First-principles data

GaAs, $\mathrm{Au_{Ga}}$ center by r²SCAN with HSE06 band edges -> emission width at 300 K (electron capture at charge 0) 0.23 eV
Li8PbO6 (R-3), interstitial O by r²SCAN with HSE06 band edges -> emission width at 300 K (hole capture at charge -2) 0.65 eV
alpha-Si$_3$N$_4$, $\mathrm{V_{Si}}$ center, site 6c at 0.08 0.51 0 by hybrid DFT (HSE06) (remark: further charges may be stable) -> emission width at 300 K (hole capture at charge -3) 0.91 eV
rhombohedral Sr$_6$YAl(BO$_3$)$_6$ (R$\bar{3}$), $\mathrm{Co_{Y}}$ center by r²SCAN with HSE06 band edges (remark: further charges may be stable) -> emission width at 300 K (electron capture at charge 0) 0.76 eV
orthorhombic SbO(AsO$_4$) (P2$_1$2$_1$2$_1$), $\mathrm{N_{O}}$ center, site 4a at 0.19 0.02 0.81 by r²SCAN with HSE06 band edges (remark: further charges may be stable) -> emission width at 300 K (hole capture at charge -1) 0.69 eV
rhombohedral CaCN$_2$ (R$\bar{3}$m), $\mathrm{Na_{Ca}}$ center by r²SCAN with HSE06 band edges (remark: further charges may be stable) -> emission width at 300 K (electron capture at charge 0) 0.55 eV
orthorhombic Pd(IO$_3$)$_2$ (Pbca), $\mathrm{Li_{i}}$ center by r²SCAN+rVV10 with HSE06 band edges (remark: further charges may be stable) -> emission width at 300 K (hole capture at charge 0) 0.50 eV
tetragonal Ag$_2$InGaS$_4$ (I$\bar{4}$), $\mathrm{Cr_{Ga}}$ center by r²SCAN with HSE06 band edges (remark: further charges may be stable) -> emission width at 300 K (electron capture at charge +1) 0.34 eV
Ba5Si2N6 (P212121), K on Ba's site, site 4a at 0.17 0.74 0.23 by r²SCAN with HSE06 band edges (remark: further charges may be stable) -> emission width at 300 K (electron capture at charge 0) 0.44 eV
cubic SrTiO$_3$ (Pm$\bar{3}$m), $\mathrm{Hf_{Sr}}$ center by DD-RSH-CAM (remark: further charges may be stable; The perfect crystal gains by a distortion that a defect or a carrier set off in another calculation, so it is probably unstable at 0 K, and these numbers are for the undistorted form) -> emission width at 300 K (hole capture at charge +1) 0.75 eV
Ca2Zr3O8 (C2/m), Al on Zr's site, site 2a at 0 0 0 by r²SCAN with HSE06 band edges (remark: further charges may be stable) -> emission width at 300 K (electron capture at charge 0) 0.76 eV
monoclinic Rb$_3$Tl$_2$I$_5$ (C2/m), $\mathrm{Sr_{Rb}}$ center, site 4i at 0.2 0 0.8 by r²SCAN+rVV10 with HSE06 band edges (remark: further charges may be stable) -> emission width at 300 K (hole capture at charge 0) 0.53 eV
cristobalite-type BAsO4 (I-4), F on O's site by r²SCAN with HSE06 band edges (remark: further charges may be stable) -> emission width at 300 K (hole capture at charge -1) 0.79 eV
monoclinic Sr$_2$Ge$_3$O$_8$ (C2/m), $\mathrm{Li_{Sr}}$ center by r²SCAN with HSE06 band edges -> emission width at 300 K (electron capture at charge 0) 0.72 eV
monoclinic HfO$_2$, $\mathrm{Er_{Hf}}$ center by r²SCAN with HSE06 band edges -> emission width at 300 K (electron capture at charge 0) 0.62 eV
stannite-type CuZn$_2$InSe$_4$, $\mathrm{H_{i}}$ center by r²SCAN with HSE06 band edges (remark: further charges may be stable) -> emission width at 300 K (hole capture at charge -1) 0.43 eV